Computed values

We ran r2SCAN meta-GGA on PuCl3 (P63/m) and found that its shear modulus G is 20.3 GPa, its E is 52.0 GPa, its Poisson coefficient is 0.28, its crystal density is 5.71 g/cm³, its bulk modulus under hydrostatic loading is 38.1 GPa and its elastic anisotropy index Aᵁ is 0.54. In experiments on PuCl3 (P63/m), the density is 5.71 g/cm³ (hexagonal, 298 K).

We ran r²SCAN+rVV10 on Th3BiTe2 (#123) and found that its shear modulus G is 55 GPa and its E is 136 GPa.

When AuLa2Si (#38) is calculated with r2SCAN meta-GGA, the shear modulus G is 27.6 GPa, the E is 72.5 GPa, the Poisson coefficient is 0.31, the crystal density is 7.64 g/cm³, the bulk modulus under hydrostatic loading is 63.8 GPa and the elastic anisotropy index Aᵁ is 0.51.

We ran r2SCAN meta-GGA on CdCu2SiTeS3 (#8) and found that its shear modulus G is 27.9 GPa, its E is 74.1 GPa, its Poisson coefficient is 0.33, its crystal density is 4.83 g/cm³, its bulk modulus under hydrostatic loading is 71.3 GPa and its elastic anisotropy index Aᵁ is 0.90.

We ran r2SCAN meta-GGA on Hf4C3S (P63/mmc) and found that its shear modulus G is 151 GPa and its E is 365 GPa.

We ran r²SCAN+rVV10 on C9H10EuN3O9 (#2) and found that its shear modulus G is 9.9 GPa, its E is 26.1 GPa, its Poisson coefficient is 0.32, its crystal density is 2.36 g/cm³, its bulk modulus under hydrostatic loading is 18.8 GPa and its elastic anisotropy index Aᵁ is 3.2.

When Ba2GeO2S2 (#11) is calculated with r2SCAN meta-GGA, the shear modulus G is 22.4 GPa, the E is 57.6 GPa, the Poisson coefficient is 0.28, the crystal density is 4.66 g/cm³, the bulk modulus under hydrostatic loading is 44.0 GPa and the elastic anisotropy index Aᵁ is 0.40.

When NiZr2Si4Te2 (#139) is calculated with r2SCAN meta-GGA, the shear modulus G is 35 GPa and the E is 82 GPa.

When HgCu2SiSe3S (#8) is calculated with r²SCAN+rVV10, the shear modulus G is 26 GPa and the E is 70 GPa.

When PdMn3 (#71) is calculated with r2SCAN meta-GGA, the shear modulus G is 59 GPa and the E is 149 GPa.

When Pt9ZnSn2 (P4/mmm) is calculated with r2SCAN meta-GGA, the shear modulus G is 74.1 GPa, the E is 200 GPa, the Poisson coefficient is 0.35, the crystal density is 18.1 g/cm³, the bulk modulus under hydrostatic loading is 226 GPa and the elastic anisotropy index Aᵁ is 0.09.

We ran r2SCAN meta-GGA on Al2Fe2Mn2CrW (#115) and found that its shear modulus G is 59.3 GPa, its E is 153 GPa, its Poisson coefficient is 0.29, its crystal density is 7.83 g/cm³, its bulk modulus under hydrostatic loading is 123 GPa and its elastic anisotropy index Aᵁ is 2.7.